Simulation summary

Task: estimate the HISS result for Ag4SiGeS6 in Cm.
Answer: conventional cell volume (24 atoms) 521.9 Å³

Task: estimate the MACE-MPA-0 (machine-learned potential) result for TaNb4CN4 in P3m1.
Answer: cell volume (Z = 1) 110.5 Å³

Q: What does HSE06 give for BaPd3Ge in Imma?
A: The volume of the unit cell is 438.2 Å³ and the number of formula units Z is 4.

Task: estimate the MACE-MPA-0+D3(BJ) (machine-learned potential) result for mixed-valence perovskite CsAuI3.
Answer: unit cell volume 829.6 Å³, number of atoms in the cell 20 and volume per atom 41.48 Å³

Q: What does r2SCAN give for Y2Rh4Cu2B in I4/mmm?
A: The unit cell volume is 266.2 Å³, the number of formula units Z is 2 and the volume per atom is 14.79 Å³.

Task: estimate the PBE result for rhombohedral nickel trifluoride in R-3c.
Answer: unit-cell volume (hexagonal axes, Z = 6) 273.1 Å³ and volume per atom 11.38 Å³

Task: estimate the r2SCAN result for Ba3Nb32VO56 in P1.
Answer: volume of the unit cell 1151 Å³ and number of atoms in the cell 92

Task: estimate the r2SCAN result for MgY2Se4 in Ama2.
Answer: cell volume V 930.8 Å³, number of atoms in the cell 28 and volume per atom 33.24 Å³

Task: estimate the r²SCAN+U result for MnTiO4 in P2/c.
Answer: volume of the conventional unit cell 116.5 Å³, number of atoms in the cell 12 and volume per atom 9.710 Å³

Task: estimate the r2SCAN result for Na2SrGeO4 in P-421c.
Answer: volume of the conventional unit cell (Z = 2) 219.2 Å³ and volume per atom 13.70 Å³

Task: estimate the PET-MAD-S 1.6+D3(BJ) (machine-learned potential) result for Sn2PtS4Se2 in C2/m.
Answer: unit cell volume 409.4 Å³ and number of formula units Z 2

Task: estimate the SevenNet-0 (machine-learned potential) result for Mg2BiSbO6 in R-3.
Answer: volume of the conventional unit cell (hexagonal axes, 30 atoms) 405.3 Å³

Task: estimate the r2SCAN result for YFe4Ga8 in I4/mmm.
Answer: unit cell volume (Z = 2) 384.5 Å³

Task: estimate the PBEsol result for Cu2Sn3 in P-3m1.
Answer: unit cell volume 103.0 Å³ and number of formula units Z 1

Task: estimate the vdW-DF2 result for SnClI in Pnma.
Answer: unit-cell volume (Z = 4) 438.7 Å³ and volume per atom 36.56 Å³

Task: estimate the AM05 result for Pb4MgS5 in R-3m.
Answer: unit cell volume (hexagonal axes, 30 atoms) 724.8 Å³